According to DFT (r2SCAN), MgIr2Ge2 (P4/nmm) has a bulk resistivity times mean free path along the axis where the product is largest of 32.3 ×10⁻¹⁶ Ω m². According to DFT (r2SCAN), intermetallic Ca2Pd2Pt (C2/c) has a bulk resistivity times mean free path along the axis where the product is largest of 37.9 ×10⁻¹⁶ Ω m².